{"formula": "NaPaS3", "sg": "No. 148", "xc": "r2SCAN+rVV10 shifted to the HSE06 gap", "energy at which direct absorption first reaches 1 per micrometre [eV]": 3.26, "computed excess of the optical onset over the energy gap [eV]": 0.09, "energy at which direct absorption first reaches 10 per micrometre [eV]": 3.36, "absorption coefficient at 589 nm from direct transitions [per μm]": 0.00, "photovoltaic efficiency limit of a 0.5 μm film from direct optical transitions [%]": 2.4}
{"formula": "Na2TlGaF6", "sg": "No. 146", "xc": "r2SCAN shifted to the HSE06 gap", "energy at which direct absorption first reaches 1 per micrometre [eV]": 6.04, "computed excess of the optical onset over the energy gap [eV]": 0.25, "energy at which direct absorption first reaches 10 per micrometre [eV]": 6.36, "absorption coefficient at 589 nm from direct transitions [per μm]": 0.00, "photovoltaic efficiency limit of a 0.5 μm film from direct optical transitions [%]": 0.0}